monoclinic Cu₂SiS₃, S self-interstitial | r²SCAN with HSE06 band edges (remark: further charges may be stable) | emission linewidth at 300 K for hole capture by the -2 charge state 0.29 eV
monoclinic Ag₇In₂Ga₂ (C2/m, no. 12) | r2SCAN | Im ε_inter at ħω = 3 eV 7.3 | Im ε_inter at ħω = 5 eV 3.3
FeIr₄Zn, (110) film, thickness of about 8 Å, with substitution of the outermost Fe by Mn | BEEF-vdW | electronic density of states near the Fermi level (within about 0.2 eV) 1.141 states/eV per atom | spin polarization ratio near the Fermi energy 4.44 % | largest atomic spin magnetic moment 3.323 μB
tetragonal Nb₂Te (P4/nmm, no. 129) | r²SCAN+D4 | barrier height for layer gliding 4.97 meV/Å^2 | energy barrier for interlayer sliding at the more resistant gap if two exist 4.97 meV/Å^2
orthorhombic Bi₂CuSnS₅(100) slab (Cmc2₁, no. 36), terminated by Bi₂CuSnS₅ over Bi₂CuSnS₅ | r2SCAN | WF 4.88 eV
monoclinic Cr₂Rh₅(001) slab (C2/c, no. 15), thickness t = 6.7 Å | PBEsol | WF 4.57 eV
VCu2Zn3 (P4/mmm) | r2SCAN (remark: metallic, and in good metals electrons carry most of the heat) | electronic heat conductivity λe at 300 K by the Wiedemann–Franz–Lorenz law 66 W/m-K | Pugh ratio (K/G) 2.10 | longitudinal sound velocity 5.12 km/s | shear wave velocity 2.77 km/s | average elastic wave velocity vm 3.09 km/s | θ_Debye 392 K | amorphous limit of the lattice thermal conductivity 1.1 W/m-K
hexagonal Na₃Sr₃GaP₄ (P6₃mc, no. 186) | r²SCAN and r²SCAN+rVV10 (remark: signs depend on the cell's orientation) | ionic contribution to the electro-optic coefficient r33 -0.85 pm/V | ionic contribution to the electro-optic coefficient r13 0.69 pm/V | ionic contribution to the electro-optic coefficient r51 0.54 pm/V
monoclinic PtV₂S₆ (C2/m, no. 12), uniaxially strained by -2% along [010] | rVV10 | atomic volume 17.9 Å³/atom
AlWO₄(20-1)/GaAs(110) stack | r²SCAN+rVV10 with HSE06 band edges | valence band lineup (AlWO₄ measured from GaAs) -1.45 eV | conduction band lineup (AlWO₄ measured from GaAs) -0.428 eV
PbVO2(PO4) (P21/c) | r²SCAN shifted to the HSE06 gap | n(0) 2.10 | high-frequency dielectric constant 4.40 | refractive index n (λ = 589 nm) 2.18 | long-wavelength birefringence 0.159 | birefringence at 589 nm 0.184 | Abbe number (νd) 18
monoclinic MgAl₆O₁₀ (Cm, no. 8) | r2SCAN (remark: signs depend on the cell's orientation) | piezoelectric matrix element e11 (stress-charge form) -0.06 C/m² | piezoelectric matrix element e12 (stress-charge form) 0.05 C/m² | piezoelectric matrix element e13 (stress-charge form) -0.04 C/m² | piezoelectric matrix element e15 (stress-charge form) -0.01 C/m² | piezoelectric matrix element e24 (stress-charge form) 0.01 C/m² | piezoelectric matrix element e26 (stress-charge form) 0.04 C/m²
monoclinic YFe₂O₄ (C2/m, no. 12) | r²SCAN+U | E_f -2.40 eV/atom
tetragonal V₈Co (I4/mmm, no. 139) | r2SCAN | shear modulus μ 51 GPa
monoclinic Mg₈In (C2/m, no. 12), spin-orbit: if heavy | linear response in r²SCAN | electron-phonon mass enhancement parameter λ 0.29
La2ZnSe4 (Fd-3m) | r²SCAN+rVV10 | atomic volume 30.0 Å³/atom
Fdd2 Au2O3(100) on P-3m1 HfSe2(0001) | r²SCAN+rVV10 | work of separation W_sep 0.44 J/m² | minimum interfacial distance 2.50 Å | dipole potential step across the interface 1.13 eV
NaAc4Co3O12 (Im-3) | r²SCAN+U | μ_0M_s 0.19 T | spin polarization at the Fermi level 42 %
triclinic PtAg₂Au₂ (P-1, no. 2) | r2SCAN | E_f -0.04 eV/atom
CuCo2O4 (I41/amd) | Meep, on r²SCAN+U with the gap of HSE06 | WGP ER (λ = 248 nm) 24.9 dB | WGP transmittance at 248 nm 37 %
Mo2Ga2C (P63/mmc) | PBEsol | atomic volume 14.2 Å³/atom
orthorhombic Zr₅TiGa₂C₂ (Amm2, no. 38) | SCAN+rVV10 | electronic density of states near the Fermi level (within about 0.2 eV) 0.694 states/eV per atom
tetragonal KVCl₄ (I-4, no. 82) | HSE06 | largest absolute integrated magnetization in any V atomic sphere 1.66 μB
4H-SiC (P63mc), B on C's site next to P on Si's site | r2SCAN | ΔE relative to the closest pair (lowest found, q = 0, d = 3.15 Å) 0.83 eV | ΔE relative to the closest pair (lowest found, q = 0, d = 3.61 Å) 0.84 eV | ΔE relative to the closest pair (lowest found, q = 0, d = 4.4 Å) 0.84 eV